First-principles data

formula; symmetry; method; remark; magnetic moment per formula unit [μB]
BaNd2NiO5; Immm, No. 71; r2SCAN+U; 4f moments left out; 0.00